DFT results

HfO5Y2 (No. 15) by DFT (r2SCAN) → conventional cell volume 435.5 Å³, number of atoms in the cell 32
AsGaInN (No. 160) by DFT-PBE → conventional cell volume (hexagonal axes) 236.2 Å³, number of formula units Z 3
RbSe2Yb (No. 166) by hybrid DFT (HSE06) (remark: doubtful: two programs disagree under PBEsol) → conventional cell volume (hexagonal axes) 355.2 Å³, number of atoms in the cell 12
Bi2Rb (No. 227) by DFT-PBEsol → conventional cell volume 855.4 Å³, number of atoms in the cell 24